Calculated properties

Crystal & Symmetry & Case & Functional & Remark & Result \\
\hline
K2NaGaAs2 & Ibam & - & MPB, on r2SCAN with the gap of HSE06 & - & least pitch of two waveguides at 1310 nm 1170 nm \\
RuPtSb6 & C2/m & - & r2SCAN with spin-orbit coupling & - & inversion energy by r2SCAN (negative if inverted) -0.09 eV \\
Sc5Pt4Sn & P4/mmm & +1.6% uniaxial strain along [100] & DFT (PBEsol) & doubtful: the k-mesh, or the interpolation on it, may be too coarse & energy relative to the unstrained cell 0.057 meV/atom; uniaxial stress, positive in tension 0.244 GPa \\
K2SiN2 & Ibam & - & DFT (r2SCAN) & - & Debye mean of the sound speeds 2.70 km/s; highest sound speed in any direction 9.45 km/s; lowest sound speed in any direction 1.47 km/s; acoustic impedance of a polycrystal 14.3 MRayl; least lattice thermal conductivity at 300 K by Cahill's model 0.84 W/(m K) \\